Compound; Space group; Functional; Result
CeInOS2; P4/nmm, no. 129; r2SCAN meta-GGA; "shortest Ce–O distance 2.33 Å; shortest In–S distance 2.47 Å"
RbBO2; R-3c, no. 167; r2SCAN meta-GGA; "shortest B–O distance 1.32 Å; shortest Rb–O distance 2.90 Å"
TlCeP2Se6; P21/c; r2SCAN+rVV10; "shortest P–Se distance 2.16 Å; shortest Ce–Se distance 3.07 Å; shortest Tl–Se distance 3.28 Å"
CaZn2AlSi; I-4m2, no. 119; r2SCAN meta-GGA; "closest Zn–Zn contact distance 2.44 Å; shortest Zn–Al distance 2.56 Å; shortest Zn–Si distance 2.56 Å; shortest Ca–Zn distance 3.09 Å"
V3Cr2Fe; P4/mmm; r2SCAN meta-GGA; "shortest V–Cr distance 2.53 Å; shortest V–Fe distance 2.54 Å"
TiMn2GaC2; P63/mmc, no. 194; r2SCAN meta-GGA; "shortest Mn–C distance 1.96 Å; shortest Ti–C distance 2.16 Å; shortest Mn–Ga distance 2.67 Å"
Ag3SbF8; C222, no. 21; r2SCAN+rVV10; "shortest Sb–F distance 1.88 Å; shortest Ag–F distance 2.10 Å"
Hf5Ge3; P63/mcm; r2SCAN meta-GGA; "shortest Hf–Ge distance 2.72 Å; closest Hf–Hf contact distance 2.77 Å"
SrCuHgF6; C2, no. 5; r2SCAN meta-GGA; "shortest Cu–F distance 1.90 Å; shortest Hg–F distance 2.19 Å; shortest Sr–F distance 2.44 Å"
ZrPdAs; Pmmn, no. 59; r2SCAN meta-GGA; "shortest Pd–As distance 2.49 Å; shortest Zr–As distance 2.75 Å"
SnVCl6; P-31c, no. 163; r2SCAN+U+rVV10; "shortest Sn–Cl distance 2.47 Å; shortest V–Cl distance 2.47 Å"
Li2SrNpBr8; P-1; r2SCAN+rVV10; "shortest Li–Br distance 2.49 Å; shortest Np–Br distance 2.73 Å; shortest Sr–Br distance 2.99 Å"
ZnMn2O4; Cm, no. 8; r2SCAN+U; "shortest Mn–O distance 1.89 Å; shortest Zn–O distance 1.95 Å"
C12H8CuN6O7; C2/c; r2SCAN+rVV10; "shortest C–H distance 1.08 Å; shortest O–N distance 1.23 Å; shortest C–N distance 1.30 Å; shortest C–O distance 1.35 Å; shortest Cu–N distance 1.97 Å"
YTeS; Immm; r2SCAN+rVV10; "shortest Y–S distance 2.66 Å; closest Te–Te contact distance 2.79 Å"
Ag5NpCl12; P-1, no. 2; r2SCAN+rVV10; "shortest Ag–Cl distance 2.47 Å; shortest Np–Cl distance 2.62 Å"
Ba2AuAl4Ge3; P-4m2, no. 115; r2SCAN meta-GGA; "shortest Al–Ge distance 2.63 Å; shortest Au–Al distance 2.63 Å; shortest Ba–Au distance 3.48 Å"
Sr4LaMn5O15; C2/m; r2SCAN+U; "shortest Mn–O distance 1.88 Å; shortest La–O distance 2.65 Å; shortest Sr–O distance 2.69 Å"
UOBr3; P42/mnm, no. 136; r2SCAN+rVV10; "shortest U–O distance 2.05 Å; shortest U–Br distance 2.64 Å"
half-Heusler TiPtGe; F-43m, no. 216; r2SCAN meta-GGA; "shortest Pt–Ge distance 2.58 Å; shortest Ti–Pt distance 2.58 Å"
Ta2VO6; C2/m; r2SCAN+U; "shortest Ta–O distance 1.82 Å; shortest V–O distance 2.11 Å"
CrMnFe6; R-3m, no. 166; r2SCAN meta-GGA; "shortest Cr–Fe distance 2.47 Å; closest Fe–Fe contact distance 2.49 Å; shortest Mn–Fe distance 2.50 Å"
C11H9FN2O3; P-1, no. 2; r2SCAN+rVV10; "shortest H–O distance 1.01 Å; shortest C–H distance 1.08 Å; shortest C–O distance 1.23 Å; shortest C–N distance 1.30 Å; shortest C–F distance 1.35 Å; closest C–C contact distance 1.38 Å"
Ba4Ag2N; I4/mmm, no. 139; r2SCAN meta-GGA; "shortest Ba–N distance 2.73 Å; shortest Ba–Ag distance 3.40 Å"
V2Cr4Ge3C3; C2/c, no. 15; r2SCAN meta-GGA; "shortest Cr–C distance 2.01 Å; shortest V–C distance 2.03 Å; shortest Cr–Ge distance 2.57 Å"
KAg2AlF6; R-3; r2SCAN meta-GGA; "shortest Al–F distance 1.81 Å; shortest Ag–F distance 2.35 Å; shortest K–F distance 2.58 Å"
LaY3Ga4; P4/mmm, no. 123; r2SCAN meta-GGA; "shortest Y–Ga distance 3.08 Å; shortest La–Ga distance 3.19 Å"
Cs2CdBr4; P21/c, no. 14; r2SCAN+rVV10; "shortest Cd–Br distance 2.58 Å; shortest Cs–Br distance 3.56 Å"
RhZnIn; P-62m; r2SCAN meta-GGA; "shortest Rh–Zn distance 2.54 Å; shortest Rh–In distance 2.77 Å"
NaNp2F8; C2/m; r2SCAN meta-GGA; "shortest Np–F distance 2.23 Å; shortest Na–F distance 2.28 Å"
Bi6Cr2O15; Ccc2, no. 37; r2SCAN meta-GGA; "shortest Cr–O distance 1.62 Å; shortest Bi–O distance 2.10 Å"
K3Ni2AsO6; C2/m, no. 12; r2SCAN+U; "shortest As–O distance 1.88 Å; shortest Ni–O distance 2.11 Å; shortest K–O distance 2.58 Å"